Simulation summary

Formula & Symmetry & Theory & Result \\
\hline
double perovskite ZrMgLa$_2$O$_6$ & - & HSE06 & unit-cell volume 264.0 Å³; number of formula units Z 2 \\
triclinic Ga$_3$In$_2$AsN$_4$ & P1 & PET-MAD-S 1.6 (machine-learned potential) & unit-cell volume 148.4 Å³; number of atoms in the cell 10 \\
rhombohedral Al$_2$In$_5$N$_3$As$_4$ & R3m & PBEsol & unit-cell volume (hexagonal axes, Z = 3) 873.6 Å³ \\
trigonal TaWS$_2$Se$_2$ & P$\bar{3}$m1 & PBE+D3(BJ) & unit-cell volume 232.3 Å³; number of formula units Z 2 \\
cubic In$_3$La & Pm$\bar{3}$m & CHGNet 0.3.0 (machine-learned potential) & unit-cell volume (4 atoms) 110.2 Å³ \\
W3S2 & I4/mmm & GFN1-xTB (tight binding) & unit-cell volume 164.8 Å³; number of formula units Z 2; volume per atom 16.48 Å³ \\
monoclinic Ti$_2$ZrPb$_3$O$_9$ & Cm & PET-MAD-S 1.6 (machine-learned potential) & unit-cell volume (30 atoms) 401.7 Å³ \\
rhombohedral HfScP$_2$ & R$\bar{3}$m & LDA & unit-cell volume (hexagonal axes) 207.2 Å³; number of formula units Z 3 \\
CuAl2-type NiZr$_2$ & - & PET-OMat-S (machine-learned potential) & unit-cell volume (12 atoms) 221.4 Å³ \\
triclinic OsCr$_3$S$_4$ & P$\bar{1}$ & PBEsol & unit-cell volume 215.1 Å³; number of formula units Z 2; volume per atom 13.44 Å³ \\
triclinic Ga$_2$NiTe$_4$ & P1 & r²SCAN+rVV10 & unit-cell volume (Z = 1) 201.0 Å³; volume per atom 28.71 Å³ \\
cubic In$_7$TlP$_8$ & F$\bar{4}$3m & r²SCAN+rVV10 & unit-cell volume 1647 Å³; number of atoms in the cell 64 \\
RbGaF4 & I41/a & r2SCAN & unit-cell volume 420.0 Å³; number of formula units Z 4; volume per atom 17.50 Å³ \\
orthorhombic GaInPAs & I2$_1$2$_1$2$_1$ & SevenNet-0 (machine-learned potential) & unit-cell volume 396.2 Å³; number of atoms in the cell 16; volume per atom 24.77 Å³ \\
AuRh7 & Fm-3m & HSE12 & unit-cell volume (Z = 4) 445.5 Å³; volume per atom 13.92 Å³ \\
orthorhombic TiGe$_3$O$_8$ & Immm & PBEsol & unit-cell volume 237.6 Å³; number of formula units Z 2 \\
SnMoO3 & R-3 & r2SCAN & unit-cell volume (hexagonal axes, Z = 6) 469.8 Å³ \\
hexagonal AlHf$_4$GeN$_2$ & P$\bar{6}$m2 & r2SCAN & unit-cell volume (8 atoms) 123.0 Å³ \\
Mg2YAg & F-43m & rev-vdW-DF2 & unit-cell volume (16 atoms) 359.7 Å³ \\
rhombohedral Mg$_4$Ba$_4$Li$_3$K$_5$H$_{24}$ & R3m & r2SCAN & unit-cell volume (hexagonal axes) 1699 Å³; number of atoms in the cell 120 \\
rhombohedral Be$_2$Mo$_2$TiC$_4$ & R$\bar{3}$m & r2SCAN & unit-cell volume (hexagonal axes) 242.2 Å³; number of formula units Z 3 \\
cubic PdH & F$\bar{4}$3m & r²SCAN+rVV10 & unit-cell volume 73.52 Å³; number of formula units Z 4; volume per atom 9.190 Å³ \\
C11b AlCr$_2$ & I4/mmm & PET-OMat-S (machine-learned potential) & unit-cell volume (Z = 2) 77.10 Å³ \\
tetragonal HfMg$_2$Te$_4$ & P4$_1$22 & r²SCAN+rVV10 & unit-cell volume 872.8 Å³; number of formula units Z 4 \\